Simulation summary

We ran DFT-PBEsol on hexagonal platinum aluminum germanide PtAl6Ge2 (space group P-62m, #189) and found that its lowest q = 0 optical phonon frequency ν_opt (minus sign if imaginary) is 38.42 cm⁻¹, its ρ_ab (phonon-limited, 300 K) is 35.05 μΩ·cm, its phonon resistivity ρ_ph parallel to c at T = 300 K is 14.80 μΩ·cm, its electron-phonon mass enhancement parameter λ is 0.596 and its conduction-electron mean free path at 300 K is 7.064 nm.